{"compound": "YAlGeO5", "space_group": "Pbam, #55", "method": "DFT-r2SCAN", "Frohlich constant for electrons": 1.78, "stabilisation energy of the electron polaron [meV]": 144, "e⁻ polaron eff. mass [m_0]": 0.71, "effective LO phonon energy ħω_LO [meV]": 79}
{"compound": "V5NiRu6", "space_group": "Immm, #71", "method": "DFT-r2SCAN", "net spin moment [μB per atom]": 0.06}
{"compound": "ordered Sn0.125Ge0.875", "space_group": "P-43m, #215", "method": "DFT-r2SCAN", "total DOS at the Fermi energy calculated with SOC [per eV per atom]": 0.003}
{"compound": "Pd4Cu2Au5", "space_group": "C2/m, #12", "method": "DFT-r2SCAN", "average imaginary part of the interband relative permittivity (800–2500 nm)": 28}